Computed values

Calculations on PbLiNaO3 (C2/m) with r²SCAN yield an E_above_hull of 8 meV/atom, an energy of cohesion of 3.86 eV/atom, a mass density of 6.57 g/cm^3 and an E_form (SOC) of -1.492 eV/atom.